DFT results

1. KIn3Br4 [#65]: DFT (PBEsol) cell volume 553.2 Å³, number of atoms in the cell 16, volume per atom 34.57 Å³
2. LaNi2H4 [#191]: r2SCAN meta-GGA cell volume (7 atoms) 70.14 Å³
3. TlCuS [#129]: rVV10 cell volume 129.5 Å³, number of formula units Z 2
4. Ni3Cu [#59]: r2SCAN meta-GGA cell volume (Z = 2) 85.91 Å³
5. NiTa3S6 [#193]: r2SCAN meta-GGA cell volume (Z = 2) 346.4 Å³
6. chalcopyrite ZnGeP2 [I-42d]: DFT-LDA cell volume 306.9 Å³, number of atoms in the cell 16
7. ZrSe2 [P42/nmc]: DFT (PBE) cell volume (6 atoms) 145.7 Å³
8. Mg4HgTe5 [#166]: DFT (PBEsol) cell volume (hexagonal axes) 786.6 Å³, number of formula units Z 3